DFT results

Crystal; System; Functional; Remark; Result
amorphous TeO2; interstitial Cu, mean over sites; DFT-HSE06; "this method missed its lab check; a learned potential made the glass"; "vertical level above valence band (charge +2 to +1) 3.11 eV; vertical level below conduction band (charge +2 to +1) 0.81 eV; vertical level above valence band (charge +1 to +2) 0.19 eV; vertical level below conduction band (charge +1 to +2) 3.72 eV; vertical level above valence band (charge 0 to +1) 0.56 eV; vertical level below conduction band (charge 0 to +1) 3.36 eV"
amorphous Hf2Si2O5N2; electrons trapped by the film itself, mean over sites; DFT-HSE06; "this method missed its lab check in oxides; a learned potential made the glass; only 2 of 6 sites gave a value"; "vertical level above valence band (charge -1 to -2) 4.89 eV; vertical level below conduction band (charge -1 to -2) -0.67 eV"
a-Zr18.18Al18.18O63.64; F at an interstitial site, average over sites; DFT-HSE06; "this method missed its lab check; a learned potential made the glass"; "vertical level above valence band (charge 0 to -1) 3.21 eV; vertical level below conduction band (charge 0 to -1) 2.07 eV"
amorphous MgAl2O4; F on O's site, mean over sites; DFT-HSE06; "this method missed its lab check; a learned potential made the glass; only 1 of 6 sites gave a value"; "vertical level above valence band (charge -1 to 0) 2.61 eV; vertical level below conduction band (charge -1 to 0) 2.73 eV"